Simulation summary

Q: What does AM05 give for Cu₂ZnGeTe₂Se₂ (#42) (remark: doubtful: it includes the strain energy of another functional's geometry)?
A: The energy of mixing from Cu2ZnGeTe4 and Cu2ZnGeSe4 in the I-42m structure is 17.69 meV/atom.